{"compound": "Cu2InGa2", "space_group": "#194", "method": "r2SCAN meta-GGA", "volume-specific absorption cross-section σ_abs/V of a small sphere in H₂O (400–700 nm) [μm²/μm³]": 8.9, "volume-specific absorption cross-section σ_abs/V of a small sphere in H₂O (700–1350 nm) [μm²/μm³]": 2.6}
{"compound": "Sc6Se2S", "space_group": "P21/c", "method": "r2SCAN meta-GGA", "density [g/cm³]": 4.06, "decomposition energy (negative if stable) [meV/atom]": 64, "cohesive energy [eV per atom]": 4.82, "Fermi-level density of states [per eV per atom]": 0.69}